Task: estimate the r2SCAN with HSE06 band edges result for the point defect O$_\text{i}$ in scheelite-type lanthanum orthoarsenate (under the most favorable growth conditions for the defect).
Answer: E$_{f}$(q = +2, E$_{F}$ = E$_{VBM}$) 0.21 eV, E$_{f}$(q = +1, E$_{F}$ = E$_{VBM}$) 1.40 eV, E$_{f}$(q = 0, E$_{F}$ = E$_{VBM}$) 2.73 eV, E$_{f}$(q = -1, E$_{F}$ = E$_{VBM}$) 6.27 eV and E$_{f}$(q = -2, E$_{F}$ = E$_{VBM}$) 8.98 eV

Q: What does PBEsol+SOC give for LaLi2Au3 (P4/mmm)?
A: The D(E) averaged from about 0.2 eV below to about 0.2 eV above E$_{F}$ is 0.521 states/eV per atom.

Q: What does r2SCAN+rVV10 give for a small hole polaron in trigonal BaMg$_{2}$Sb$_{2}$ (P-3m1) (remark: no self-trapped carrier was found)?
A: The self-trapping energy E$_{ST}$ is 0.00 eV.

Task: estimate the r²SCAN result for rhombohedral BaAgF$_{6}$ (R-3m) (remark: has imaginary modes; without LO-TO splitting).
Answer: highest Γ-point phonon frequency 516 cm-1

Task: estimate the r²SCAN result for Th3Am2O9 (I-4m2).
Answer: absolute value of the spin moment μ$_{S}$ at the Am site (SOC included) 5.14 μB and net spin moment μ$_{S}$ from a spin-orbit calculation 11.68 μB per formula unit

Task: estimate the r2SCAN+rVV10 result for monoclinic RbTl$_{2}$TaCl$_{8}$ (P2/m).
Answer: formation energy from the elements -1.6 eV atom⁻¹

Q: What does r²SCAN give for rhombohedral Zn$_{4}$SeS$_{3}$ (R3m)?
A: The C$_{11}$ is 129 GPa, the C$_{12}$ is 51.7 GPa, the C$_{13}$ is 43.2 GPa, the C$_{33}$ is 139 GPa, the C$_{44}$ is 29.5 GPa and the C$_{14}$ is 12.6 GPa.

Q: What does r²SCAN give for the dilute point defect Sr$_\text{Ta}$ in tetragonal Ta$_{4}$N$_{5}$ (I4/m)?
A: The dissolution enthalpy under solute-saturated conditions is 3.21 eV and the volume change is 10.6 Å³ per solute atom.